Simulation summary

compound	symmetry	method	result
NaYGe2O6	P4/mmm, no. 123	GGA-PBEsol	cell volume 104.5 Å³; number of formula units Z 1
Hf2SiN4	P-3m1, no. 164	GGA-PBEsol	cell volume 92.09 Å³; number of atoms in the cell 7
ThCr2Si2-type Co2ScSi2	-	GGA-PBEsol	cell volume 132.2 Å³; number of formula units Z 2; volume per atom 13.22 Å³
tetragonal AgGaS2	-	GGA-PBEsol	cell volume 336.3 Å³; number of formula units Z 4
Zr3Rh	Pm-3n, no. 223	TM	cell volume 157.4 Å³; number of formula units Z 2
Rh3Cu4	I4/mmm, no. 139	r²SCAN	cell volume (Z = 2) 175.6 Å³
Pb2MgSnSe4	P2/m, no. 10	r²SCAN	cell volume (8 atoms) 213.9 Å³
Te2MoO9	Cmmm, no. 65	PET-OMAD-S (machine-learned potential)	cell volume 348.8 Å³; number of atoms in the cell 24; volume per atom 14.53 Å³
Ba2BiCl	R-3m, no. 166	GGA-PBEsol	cell volume (hexagonal axes, Z = 3) 464.3 Å³
Ba3Cu4Sb4	C2/m, no. 12	MACE-MPA-0 (machine-learned potential)	cell volume (22 atoms) 599.0 Å³; volume per atom 27.23 Å³
BaLaAlTiO6	P4mm	r²SCAN	cell volume 118.6 Å³; number of atoms in the cell 10
Co8NiAg	P3m1, no. 156	GGA-PBEsol	cell volume 110.5 Å³; number of atoms in the cell 10